## AgAuPdSn (P3m1, trigonal)
HSE03 results
electronic density of states near the Fermi level (within about 0.2 eV): 0.304 states/eV per atom
mean Fermi velocity ⟨v$_{F}$⟩: 7.746 10⁵ m/s